Calculated properties

Compound, Symmetry, System, measured, Theory, Remark, Result
triclinic Ba6PtI10, "P-1, no. 2", -, -, r2SCAN+rVV10, -, density 4.83 g/cm³; energy above competing phases 143 meV/atom; cohesive energy 3.81 eV/atom
β-Si3N4, -, relaxed from P63, Si3N4 (amorphous): band gap 5.0 eV (298 K), GGA-PBE, -, calculated band gap 4.2 eV
tetragonal NaAlO2, "I-42d, no. 122", -, -, evGW0 from r2SCAN, -, least direct gap by evGW0 8.17 eV
rhombohedral LiSn3, "R-3m, no. 166", -, -, r²SCAN, -, volume 30 Å³ per atom
tetragonal CdAs2, "I4_122, no. 98", -, -, r2SCAN with spin-orbit coupling, -, spin splitting at the valence edge in r2SCAN 5 meV; Rashba coefficient of the valence edge in r2SCAN 0.35 eV Å; share of the valence edge's spins on one axis in r2SCAN 95 %; overall share of the valence edge's spins on one axis in r2SCAN 95 %; spin splitting at the conduction edge in r2SCAN 0.000 meV
tetragonal Au2Ga2Sb, "I4/mmm, no. 139", -, -, r²SCAN, -, formation energy 0.0 eV per atom
tetragonal BaPdSn3, "I4mm, no. 107", -, -, r²SCAN, -, volume 27 Å³ per atom
rhombohedral K4HgP2, "R-3m, no. 166", -, -, "r2SCAN+rVV10 with independent particles and r2SCAN+rVV10's gap, where absorption reaches 1 per μm", "by direct transitions alone, 0.63 eV above the indirect gap", photon energy at which absorption reaches 1 per μm 1.91 eV
rock-salt CaTe, Fm-3m, at 1.5 GPa, -, r²SCAN, -, mean electron effective mass 0.35 electron masses
monoclinic RbAuBr4, "P2_1/c, no. 14", -, -, r²SCAN, -, calculated least direct gap 1.76 eV
monoclinic SmS2, "P2_1/c, no. 14", -, -, r2SCAN+rVV10, 4f levels left out, calculated least direct gap 1.21 eV
MgTi2CdC, P3m1, -, -, GGA-PBEsol, -, resistivity at 300 K 15 μΩ cm
cubic Pd2ZnAl, "Fm-3m, no. 225", -, -, r²SCAN, -, "spin polarisation of the current, negative for the minority spin 0.0 %; lowest plasma frequency of any direction 8.30 eV; highest plasma frequency of any direction 8.30 eV; resistivity times mean free path 7.6 10⁻¹⁶ Ω m²; resistivity times mean free path, along the best axis 7.6 10⁻¹⁶ Ω m²; resistivity times mean free path, along the worst axis 7.6 10⁻¹⁶ Ω m²"
monoclinic CsLiCd3O4, "P2_1/m, no. 11", -, -, r²SCAN, -, net magnetic moment 0.0 μB per atom
CrCl2, Pnnm, "double counting: following, kelvin: 600", -, PBEsol+DMFT at 600 K, -, "magnetic ions' share of the states at the poorer edge of the gap by DMFT, taken as 0 if there is no gap or a wide band sets it 76 %; mean lasting moment of the Cr atoms by DMFT 3.9 μB"
Pt3InAl2, P6/mmm, -, -, r²SCAN, -, volume 18 Å³ per atom
tetragonal ordered Sc0.5In0.5N, "P-4m2, no. 115", -, -, GGA-PBE, -, volume 15 Å³ per atom
rhombohedral MgGeF6, "R-3, no. 148", -, -, r2SCAN+rVV10, -, bulk modulus 38 GPa
tetragonal Lu2Pd2Pb, "P4/mbm, no. 127", -, -, GGA-PBE, -, net magnetic moment 0.0 μB per atom
tetragonal NiMn2F6, "P-42_1m, no. 113", -, -, GGA-PBEsol, -, density 4.28 g/cm³
orthorhombic Ca3Ni2Cu2Si4, "Immm, no. 71", -, -, r²SCAN, -, volume 18 Å³ per atom
trigonal NaMnSe2, "P3m1, no. 156", -, -, r²SCAN, -, volume 25 Å³ per atom
tetragonal Ru2Al3, "I4/mmm, no. 139", -, -, r²SCAN, -, formation energy -0.8 eV per atom
Ga2TeSe, R3m, "sheet, 2 layers", -, PBEsol+D3, -, cleavage energy 0.3 J/m²
rhombohedral ordered In0.5Ga0.5N, "R3m, no. 160", "ε_[0001] = +2.4%, uniaxial", -, GGA-PBEsol, without LO-TO splitting, highest zone-center phonon frequency 626 cm⁻¹
trigonal AgAuSn2, "P-3m1, no. 164", -, -, MACE-MPA-0 (machine-learned potential), without LO-TO splitting, highest zone-center phonon frequency 151 cm⁻¹
rhombohedral CaHgO2, "R-3m, no. 166", -, -, r2SCANh, -, calculated least direct gap 4.09 eV; density 6.59 g/cm³
trigonal LaSbSiO6, "P312, no. 149", -, -, an optimally tuned hybrid with spin-orbit coupling, -, calculated band gap 6.9 eV
tetragonal CrO, "P4_2/mmc, no. 131", "double counting: following, kelvin: 600", -, "PBEsol+DMFT at 600 K, paramagnetic", -, paramagnet's gap by DMFT 1.3 eV; paramagnet's largest lasting local moment along one axis by DMFT 3.8 μB; largest instantaneous local moment along one axis by DMFT 3.87 μB
B3O4F, Pca21, -, -, r²SCAN, -, net magnetic moment 0.0 μB per atom
rhombohedral LiVN2, "R-3m, no. 166", -, -, r²SCAN, -, calculated band gap 0.0 eV
crystal of silicon grown at 1200 °C with thallium impurities at a density of 10^20.4 cm⁻³, -, -, -, r2SCAN, -, log10 of the holes per cm³ 20.40; acceptor level 0.122 eV; log10 of the compensating charge per cm³ 14.78